1. BaPuO8Te2 (space group #12): r2SCAN+rVV10 spin splitting between the valence band edges 0.31 eV, CBM offset between the two spin channels 0.46 eV
2. C12H28N6NiS2 (space group #2): r2SCAN+rVV10 spin splitting between the valence band edges 0.44 eV, CBM offset between the two spin channels 1.84 eV
3. Cs2Cu3ZrF12 (space group R-3m): r2SCAN+U spin splitting between the valence band edges 0.04 eV, CBM offset between the two spin channels 0.44 eV
4. lithium titanium pyrophosphate (LiTiP2O7) (space group #4): r2SCAN+U spin splitting between the valence band edges 2.55 eV, CBM offset between the two spin channels 0.65 eV
5. AgK3F7 (space group #8): DFT (r2SCAN) spin splitting between the valence band edges 0.01 eV, CBM offset between the two spin channels 0.10 eV